DFT results

F11NpZr2 (Ibam)
functional: r2SCAN+U
μ_0M_s: 0.21 T

Fe2Ni2Ir (C2/m)
functional: DFT-r2SCAN
μ_0M_s: 1.59 T
spin polarization at E_F: -40 %

VMnIrZn (F-43m)
functional: DFT-r2SCAN
μ_0M_s: 0.48 T
spin polarization at E_F: -25 %

CLa3Te (P2_1/m)
functional: r2SCAN+rVV10
μ_0M_s: 0.063 T
spin polarization at E_F: -29 %

Ba2Be2UO6 (R-3m)
functional: r2SCAN+U
μ_0M_s: 0.14 T

AsS5Sc7 (Cmcm)
functional: DFT-r2SCAN
μ_0M_s: 0.032 T
spin polarization at E_F: 1 %

Mo2O12P3Sr (R-3c)
functional: DFT-r2SCAN
μ_0M_s: 0.23 T
spin polarization at E_F: 100 %

Mn6PtRu (P4/mmm)
functional: DFT-r2SCAN
μ_0M_s: 0.78 T
spin polarization at E_F: -38 %

AmO9Sb3 (Cmcm)
functional: DFT-r2SCAN
μ_0M_s: 0.41 T

CaCrF7Sr (Pnma)
functional: r2SCAN+U
μ_0M_s: 0.25 T

Co6Mn5Si (Immm)
functional: DFT-r2SCAN
μ_0M_s: 1.81 T
spin polarization at E_F: 100 %

Fe2Pt (C2/m)
functional: DFT-r2SCAN
μ_0M_s: 1.86 T
spin polarization at E_F: -62 %

K3Zn2PtO6 (C2/m)
functional: DFT-r2SCAN
μ_0M_s: 0.076 T
spin polarization at E_F: -99 %

La2NiMnO6 (P21/c)
functional: r2SCAN+U
μ_0M_s: 0.50 T
expt.: saturation moment per atom 0.496 μB (double perovskite, ceramic, low temperature)

NiPdRhV (I-4m2)
functional: DFT-r2SCAN
μ_0M_s: 0.046 T
spin polarization at E_F: -65 %

IrNi5Zn2 (P-1)
functional: DFT-r2SCAN
μ_0M_s: 0.37 T
spin polarization at E_F: -54 %

CaCe3Rb3S8 (R-3m)
functional: r2SCAN+rVV10
μ_0M_s: 0.026 T
spin polarization at E_F: 100 %

Sc4CoRh2Pd (R-3m)
functional: DFT-r2SCAN
μ_0M_s: 0.099 T
spin polarization at E_F: 32 %

C4Fe11Mo (P1)
functional: DFT-r2SCAN
μ_0M_s: 1.90 T
spin polarization at E_F: -36 %

AsBrEuO2 (P2_1/m)
functional: DFT-r2SCAN
μ_0M_s: 0.79 T

C24H26CuO4 (P-1)
functional: r2SCAN+rVV10
μ_0M_s: 0.024 T

TaMnPd14 (P4/mmm)
functional: DFT-r2SCAN
μ_0M_s: 0.25 T
spin polarization at E_F: -21 %

V6Mo5Co (Immm)
functional: DFT-r2SCAN
μ_0M_s: 0.031 T
spin polarization at E_F: 3 %

Cu3F12Rb2Sr (C2/m)
functional: DFT-r2SCAN
μ_0M_s: 0.059 T
spin polarization at E_F: 35 %

Ni2VS4 (Imma)
functional: DFT-r2SCAN
μ_0M_s: 0.12 T
spin polarization at E_F: 61 %

Zr2V12P7 (P-6)
functional: DFT-r2SCAN
μ_0M_s: 0.027 T
spin polarization at E_F: -4 %

AlNa2NiO4 (P2/m)
functional: r2SCAN+U
μ_0M_s: 0.15 T

Ag2Ni2O6Rh (C2/m)
functional: r2SCAN+U
μ_0M_s: 0.084 T
spin polarization at E_F: 100 %

O4PtRh (P2/m)
functional: DFT-r2SCAN
μ_0M_s: 0.18 T
spin polarization at E_F: -87 %

Ba5Cr3O13 (P2_1)
functional: r2SCAN+U
μ_0M_s: 0.063 T

Na3PuS6Y2 (C2/m)
functional: DFT-r2SCAN
μ_0M_s: 0.21 T

Ca2Na3O6Pu (C2/m)
functional: r2SCAN+U
μ_0M_s: 0.21 T